According to GGA-PBEsol, ZrAu (Pm-3m, #221) has a total spin moment of 0.00 μB/formula unit. According to optB88-vdW, MnPd5 (Cmmm) has a total spin moment per formula unit of 4.78 μB. According to r²SCAN, PtI2 (R-3, #148) has a net moment of 0.00 μB/formula unit. According to vdW-DF-cx, ScSeI (Pmmn, #59) has a total spin moment of 0.00 μB per formula unit. At the vdW-DF3-opt2 level, CuAlP2Se6 (R3) shows a magnetic moment per formula unit of 0.00 μB. According to r²SCAN, Heusler PrAu2In (remark: other calculations of this phase find no net moment) has a total magnetic moment per formula unit of 2.36 μB. According to r²SCAN, EuGaF6 (Fm-3m, #225) has a M_tot of 6.0 μB per formula unit. According to r²SCAN+rVV10, CdBe2Te3 (Cc) has a total spin moment of 0.00 μB per formula unit. At the BEEF-vdW level, Ag4Zn3Al2 (P-1) shows a magnetic moment of 0.00 μB/formula unit. According to r²SCAN, NpGeAs (P21/m) has a magnetic moment of 3.97 μB per formula unit. At the GGA-PBE level, EuPdTl2 (Cmcm) shows a total magnetic moment of 7.03 μB/formula unit. According to r²SCAN+U, Ba2La2Co4O11 (Pmmm, #47) has a net magnetic moment per f.u. of 0.00 μ_B. At the r²SCAN level, Ru3RhCo5 (Fmm2) (remark: another spin order may be lower) shows a total spin moment per formula unit of 11.03 μB. According to r²SCAN+U, CsRa2Ni2F9 (R3m, #160) has a magnetic moment of 0.00 μB per formula unit. According to r²SCAN+SOC, HoPO4 (I4_1/amd, #141) (remark: other calculations of this phase find no net moment) has a magnetic moment of 3.95 μB per formula unit. According to HSE, BiSb2Te3 (P-3m1) has a total spin moment per formula unit of 0.00 μB. At the r²SCAN level, PbPtSe (P2_13, #198) shows a magnetic moment of 0.00 μB per formula unit. At the r²SCAN level, CsK2NiF6 (P-1, #2) (remark: another spin order may be lower) shows a magnetic moment of 1.0 μB per formula unit. At the HSE level, IrPTe (Pbca, #61) shows a magnetic moment per formula unit of 0.00 μB. At the r²SCAN+rVV10 level, ZrWSe4 (P6_3/mmc, #194) shows a M_tot of 0.00 μB per formula unit. At the r²SCAN level, Fe5Al2Si (I4/mmm, #139) (remark: the magnetic order is undecided) shows a total magnetic moment of 0.00 μB per formula unit. At the v2-sregTM level, Pb2MnTe4 (R-3m, #166) (remark: another spin order may be lower) shows a net magnetic moment per f.u. of 3.56 μ_B. At the r²SCAN level, MoCr4Pt (F-43m, #216) shows a M_tot of 0.00 μB per formula unit. According to LDA, Tc3NiP4 (Pm, #6) has a net moment per formula unit of 0.00 μB.